We ran PBEsol+DMFT on Ti2TaC (P6_3/mmc, #194) and found that its γel is 9.932 mJ/(mol K²). When Rh2CdCu3 (Cmmm, #65) is calculated with PBEsol+DMFT, the γel is 21.486 mJ/(mol K²). When CoIr (P3m1) is calculated with PBEsol+DMFT, the γel is 19.994 mJ/(mol K²). We ran PBEsol+DMFT on Cr4Ru (I4/m, #87) (-2% (001) biaxial strain) and found that its γel is 17.365 mJ/(mol K²).